Computed values

Ba2CoO6Ta (C2/c) was studied in r²SCAN+U, where its magnetic moment equals 0.00 μ_B/atom.

LuRbSe2 (P63/mmc) was studied in DFT (r2SCAN), where its magnetic moment equals 0.00 μ_B/atom.